Simulation summary

compound & space group & functional & remark & result \\
\hline
AlSb$_{2}$Ti$_{5}$ & I4/mcm & r2SCAN & - & net moment per formula unit 0.00 μB \\
Co$_{2}$GeNi$_{2}$Si$_{3}$ & Fmm2 & r2SCAN & another spin order may be lower & total spin moment 0.97 μB per formula unit \\
Cs3KLi2(PO4)2 & P21/m & r2SCAN & - & total spin moment per formula unit 0.00 μB \\
AuPt$_{4}$U & F$\bar{4}$3m & r2SCAN & - & total spin moment per formula unit 0.00 μB \\
CuFeCoSnGe & Pmma & AM05 & another spin order may be lower & magnetic moment 1.27 μB per formula unit \\
O$_{6}$PbTeV & P$\bar{3}$1c & r2SCAN & - & total spin moment 0.00 μB/formula unit \\
Hf2ICl5 & Amm2 & r2SCAN & - & magnetic moment 0.00 μB/formula unit \\
L12 Ni3Fe & Pm-3m & TPSS & - & net moment per formula unit 4.79 μB \\
Co$_{2}$MnNi$_{6}$ & C2/m & r2SCAN & another spin order may be lower & total magnetic moment per formula unit 11.42 μB \\
ruthenium cobalt platinum silicide RuCo2PtSi2 & No. 99 & PBEsol & another spin order may be lower & magnetic moment 0.74 μB/formula unit \\
cubic AgNbO$_{3}$ & - & r2SCAN+rVV10 & - & magnetic moment per formula unit 0.00 μB \\
CrTe$_{4}$V$_{2}$ & C2/m & optPBE-vdW & - & magnetic moment 2.90 μB/formula unit \\
spinel CdCr$_{2}$O$_{4}$ & - & r2SCAN+D4 & in its own antiferromagnetic order & net moment 0.00 μB per formula unit \\
AcO$_{4}$RbTi & P2$_{1}$/c & r2SCAN & - & magnetic moment per formula unit 0.00 μB \\
Ca2Y2OsIr7 & R3m & r2SCAN & - & total magnetic moment per formula unit 0.00 μB \\
Co$_{2}$Cr$_{2}$O$_{8}$Sr & R$\bar{3}$ & PBE+U & - & magnetic moment 0.00 μB/formula unit \\
CdP$_{2}$Si chalcopyrite & - & optB86b-vdW & - & net magnetic moment 0.00 μB/formula unit \\
H$_{2}$Mn & I4/mmm & PBEsol & not the ground state & magnetic moment 0.00 μB/formula unit \\
CaFe2O4-type NaO$_{4}$Ru$_{2}$ & - & r2SCAN & - & total spin moment per formula unit 0.00 μB \\
As$_{8}$Ga$_{7}$In & F$\bar{4}$3m & HSE06 & - & net moment 0.00 μB per formula unit \\
AlF$_{3}$ & P4$_{2}$/mnm & r2SCAN & - & total spin moment 0.00 μB per formula unit \\
NbPbTi$_{2}$ & P4/mmm & r2SCAN & - & total spin moment 0.00 μB per formula unit \\
Fe$_{2}$Nb$_{4}$O$_{13}$Rb$_{2}$ & C2/m & r2SCAN & another spin order may be lower & total magnetic moment 8.00 μB/formula unit \\
Se$_{3}$Sn & P2$_{1}$/m & rev-vdW-DF2 & - & total spin moment 0.00 μB/formula unit \\
Ba$_{2}$FeH$_{6}$ & Fm$\bar{3}$m & r2SCAN & - & magnetic moment 0.00 μB per formula unit \\
Bi$_{4}$Se$_{3}$Te$_{3}$ & R3m & r2SCAN+D4 & - & total spin moment per formula unit 0.00 μB \\
Zr2SBr2 & R3m & r2SCAN+rVV10 & - & total spin moment per formula unit 0.00 μB \\
C2H5SBr & P21 & r2SCAN+D4 & - & magnetic moment 0.00 μB/formula unit \\
CoFePd$_{5}$ & R3m & PBEsol & another spin order may be lower & net moment 6.57 μB/formula unit \\
Ag$_{2}$CuRh & P4/mmm & LDA & - & magnetic moment 0.27 μB per formula unit \\
FPrTe & P4/nmm & WC & another spin order may be lower & net moment 2.00 μB/formula unit \\
AgGe$_{2}$Na$_{5}$Se$_{7}$ & C2/c & HSEsol & - & net magnetic moment 0.00 μB per formula unit \\